Computed values

| Compound | Space group | Theory | Result |
|---|---|---|---|
| orthorhombic Ga3PtSc2 | Fmmm | r2SCAN meta-GGA | states at Fermi level with spin-orbit coupling 0.45 per eV per atom |
| orthorhombic PtNiCoTa | Pmmm | r2SCAN meta-GGA | states at Fermi level with spin-orbit coupling 0.18 per eV per atom; cohesive energy with spin-orbit coupling 5.86 eV/atom |
| monoclinic Y6Ge2BiSe3 | C2/m | r²SCAN+rVV10 | states at Fermi level with spin-orbit coupling 0.19 per eV per atom |
| Pd2Pt2In | C2/c | r2SCAN meta-GGA | states at Fermi level with spin-orbit coupling 0.60 per eV per atom |
| tetragonal Al2PtRhNi2Ti2 | P-4m2 | r2SCAN meta-GGA | states at Fermi level with spin-orbit coupling 0.36 per eV per atom; cohesive energy with spin-orbit coupling 5.33 eV/atom |
| MnPt2Al4 | R-3m | r2SCAN meta-GGA | states at Fermi level with spin-orbit coupling 0.25 per eV per atom; cohesive energy with spin-orbit coupling 4.86 eV/atom |
| monoclinic GaY4SbTe2 | P2/m | r²SCAN+rVV10 | states at Fermi level with spin-orbit coupling 0.25 per eV per atom |
| TaCu2Zn3 | P4/mmm | r2SCAN meta-GGA | states at Fermi level with spin-orbit coupling 0.33 per eV per atom; cohesive energy with spin-orbit coupling 3.37 eV/atom |